Simulation summary

| Crystal | Symmetry | Theory | Result |
|---|---|---|---|
| Li₃Be₂I₇ | C2/m | r2SCAN | calculated minimum vertical gap between the valence and conduction bands 4.56 eV; calculated band gap including spin-orbit coupling 4.24 eV |
| SrGe2P2 | P42mc | HSE06 | calculated minimum vertical gap between the valence and conduction bands 1.23 eV |
| CsRbPb2F6 | R3 | HSE06 | calculated minimum vertical gap between the valence and conduction bands 5.20 eV |
| MgPuO₂(OH)₄·2H₂O | P1̄ | HSE06 | calculated minimum vertical gap between the valence and conduction bands 3.34 eV; calculated density 4.43 g cm⁻³ |